First-principles data

Calculations on Fe4BiSb12 (space group No. 204) with r2SCAN yield an electrons per atom (filled shells, Fe 3d) of 6.9, a band centre from the Fermi level (filled shells, Fe 3d) of -2.11 eV, an electrons per atom (filled shells, Bi 6s) of 1.9, a band centre from the Fermi level (filled shells, Bi 6s) of -11.06 eV, an electrons per atom (filled shells, Bi 6p) of 2.8 and a band centre from the Fermi level (filled shells, Bi 6p) of -2.95 eV. With r2SCAN, we obtain for CaNi2P4 (space group No. 70) a colour CIELAB (L*) of 69, a colour CIELAB (a*) of 1, a colour CIELAB (b*) of -2 and a colour CIELAB (C*) of 2. With r2SCAN, we obtain for BaNiGa3 (space group No. 63) an interband ε2 (3 eV) of 12 and an interband ε2 (5 eV) of 7.0. Calculations on Eu replacing Y in YAlO3 (space group No. 62) with r2SCAN with HSE06 band edges yield a unpaired electrons (charge +1) of 5, a unpaired electrons (charge 0) of 6 and a unpaired electrons (charge -1) of 7.